We ran r²SCAN on KAg₂SnF₈ (P2/m, #10) and found that its cell volume (Z = 1) is 185.6 Å³. When BaSrCrBiSe₆ (F-43m, #216) is calculated with GGA-PBE, the unit cell volume (40 atoms) is 1168 Å³. We ran HSE06+D3(BJ) on C₉H₃Cl₂NO₂S (C2/c, #15) and found that its unit cell volume (Z = 8) is 1888 Å³. When ordered Cd₀.₅Zn₀.₅S (Pmn2₁, #31) is calculated with GGA-PBEsol, the unit cell volume is 174.2 Å³, the number of atoms in the cell is 8 and the volume per atom is 21.78 Å³. When face-centered cubic elemental ruthenium is calculated with PET-OMAD-S (machine-learned potential), the unit-cell volume is 53.49 Å³, the number of atoms in the cell is 4 and the volume per atom is 13.37 Å³. We ran GGA-PBE on ordered Mg₀.₆Zn₀.₄O (C2/m, #12) and found that its unit cell volume is 196.6 Å³ and its number of atoms in the cell is 20. We ran r2SCAN+D4 on magnesium monoxide (R3m, #160) and found that its unit-cell volume (hexagonal axes, 24 atoms) is 282.7 Å³. We ran GGA-PBEsol on Si₂S₃O (C2, #5) and found that its volume of the unit cell (Z = 2) is 241.7 Å³ and its volume per atom is 20.14 Å³. We ran HISS on InAl₅AsSb₅ (P3m1, #156) and found that its unit cell volume (Z = 1) is 345.6 Å³ and its volume per atom is 28.80 Å³. When silver vanadium trioxide (R-3, #148) is calculated with PET-OMat-S (machine-learned potential), the cell volume (hexagonal axes, Z = 6) is 373.6 Å³. When InAl₄AsPSb₃ (P1, #1) is calculated with r²SCAN, the unit cell volume is 269.8 Å³, the number of formula units Z is 1 and the volume per atom is 26.98 Å³. When copper(II) aluminate spinel is calculated with MACE-MPA-0 (machine-learned potential), the unit cell volume (Z = 8) is 545.4 Å³. When Ta₃Ir₄Ga (Pmmm, #47) is calculated with r²SCAN, the volume of the conventional unit cell is 123.8 Å³ and the number of formula units Z is 1. When MgCdHgTe₃ (C222₁, #20) is calculated with r²SCAN, the unit cell volume is 835.6 Å³, the number of atoms in the cell is 24 and the volume per atom is 34.82 Å³. When VSnS₄ (Cmmm, #65) is calculated with PET-OMat-S (machine-learned potential), the volume of the conventional unit cell is 252.2 Å³ and the number of atoms in the cell is 12. When LuZrPd2Sb2 (P-3m1) is calculated with HSE06, the unit cell volume is 123.8 Å³ and the number of atoms in the cell is 6. When Sn2SiSe3S (Cm) is calculated with r²SCAN, the volume of the unit cell (14 atoms) is 426.0 Å³. When KRb₂TeF (P4/mmm, #123) is calculated with PBEsol+D3(BJ), the volume of the conventional unit cell (Z = 1) is 147.1 Å³. We ran GGA-PBEsol on Sc₂Au₄ZnGa (P4/mmm, #123) and found that its unit cell volume (Z = 1) is 137.0 Å³ and its volume per atom is 17.13 Å³. We ran MACE-MPA-0 (machine-learned potential) on silicon(IV) oxide (Pna2₁, #33) and found that its conventional cell volume (Z = 4) is 188.1 Å³. When Ag₂Al₃ (P-3m1, #164) is calculated with r²SCAN, the cell volume is 87.98 Å³ and the number of atoms in the cell is 5. We ran HISS on Cd₃MgS₃Te (P3m1, #156) and found that its cell volume V is 213.1 Å³ and its number of formula units Z is 1. We ran r2SCAN+U on Mn₂O(AsO₄) (C2/c, #15) and found that its unit cell volume (Z = 4) is 396.8 Å³. We ran GGA-PBEsol on Sc₄Ga₂AlBN₈ (P1, #1) and found that its unit cell volume is 171.3 Å³ and its number of formula units Z is 1.